First-principles data

PBEsol, quasi-harmonic to first order, at constant pressure, with the electrons' part, if any predicts that Cu<sub>3</sub>Ge<sub>4</sub>As<sub>7</sub> (#5) has a constant-pressure heat capacity at 300 K calculated with PBEsol of 332 J/(mol K).
PBEsol, quasi-harmonic to first order, at constant pressure gives HfTi<sub>4</sub>Ta (#191) a constant-pressure heat capacity at 300 K calculated with PBEsol of 147.6 J/(mol K).
PBEsol, quasi-harmonic to first order, at constant pressure, with the electrons' part, if any predicts that Na2TaNbO6 (R3) has a constant-pressure heat capacity at 300 K calculated with PBEsol of 198 J/(mol K).
PBEsol, quasi-harmonic to first order, at constant pressure, with the electrons' part, if any predicts that LiRh<sub>2</sub>Sb (#225) has a constant-pressure heat capacity at 300 K calculated with PBEsol of 92.8 J/(mol K).
PBEsol, quasi-harmonic to first order, at constant pressure, with the electrons' part, if any predicts that Li<sub>4</sub>HgP<sub>2</sub> (#160) has a constant-pressure heat capacity at 300 K calculated with PBEsol of 158.9 J/(mol K).
PBEsol, quasi-harmonic to first order, at constant pressure, with the electrons' part, if any predicts that Sm<sub>2</sub>ThAlC (#131) has a constant-pressure heat capacity at 300 K calculated with PBEsol of 118.5 J/(mol K).
PBEsol, quasi-harmonic to first order, at constant pressure, with the electrons' part, if any gives V<sub>14</sub>RuAs (#221) a constant-pressure heat capacity at 300 K calculated with PBEsol of 382 J/(mol K).
PBEsol, quasi-harmonic to first order, at constant pressure, with the electrons' part, if any gives MgZnMo<sub>3</sub>N<sub>5</sub> (#156) a constant-pressure heat capacity at 300 K calculated with PBEsol of 186 J/(mol K).
PBEsol, quasi-harmonic to first order, at constant pressure, with the electrons' part, if any predicts that B2 TbMg has a constant-pressure heat capacity at 300 K calculated with PBEsol of 50.2 J/(mol K).
PBEsol, quasi-harmonic to first order, at constant pressure, with the electrons' part, if any predicts that K2Mo3As3 (P-6m2) has a constant-pressure heat capacity at 300 K calculated with PBEsol of 196.0 J/(mol K).
PBEsol, quasi-harmonic to first order, at constant pressure predicts that Pd<sub>3</sub>HgTlSe<sub>2</sub> (#166) has a constant-pressure heat capacity at 300 K calculated with PBEsol of 175.0 J/(mol K).
PBEsol, quasi-harmonic to first order, at constant pressure, with the electrons' part, if any gives BaTaNbO<sub>6</sub> (#158) a constant-pressure heat capacity at 300 K calculated with PBEsol of 173.7 J/(mol K).
PBEsol, quasi-harmonic to first order, at constant pressure, with the electrons' part, if any predicts that DyMgIn (P-62m) has a constant-pressure heat capacity at 300 K calculated with PBEsol of 73.5 J/(mol K).
PBEsol, quasi-harmonic to first order, at constant pressure, with the electrons' part, if any gives Tb<sub>2</sub>W<sub>2</sub>C<sub>3</sub> (#12) a constant-pressure heat capacity at 300 K calculated with PBEsol of 139.3 J/(mol K).
PBEsol, quasi-harmonic to first order, at constant pressure, with the electrons' part, if any predicts that Ir3Zn2Ge (P-3m1) has a constant-pressure heat capacity at 300 K calculated with PBEsol of 145.8 J/(mol K).
PBEsol, quasi-harmonic to first order, at constant pressure gives niobium diantimonide (NbSb2) (#12) a constant-pressure heat capacity at 300 K calculated with PBEsol of 72.3 J/(mol K).